DFT results

YMg₂SnN (P4/mmm, no. 123)
functional: r2SCAN meta-GGA
unit cell volume: 92.45 Å³
number of atoms in the cell: 5

Cs₂NaAsCl₆ (Fm3̄m, no. 225)
functional: r2SCAN meta-GGA
unit cell volume: 1160 Å³
number of atoms in the cell: 40
volume per atom: 29.01 Å³

CoMo₄O₆(OH)₂ (C2, no. 5)
functional: r2SCAN+U
unit cell volume (30 atoms): 341.7 Å³

TlYTe4 (P4/nbm)
functional: r2SCAN+rVV10
unit cell volume: 394.8 Å³
number of formula units Z: 2
volume per atom: 32.90 Å³